First-principles data

formula; symmetry; functional; elastic Debye temperature θD [K]
Al2Ga2As3Sb; Fmm2; PET-MAD-S 1.6 (machine-learned potential); 323.4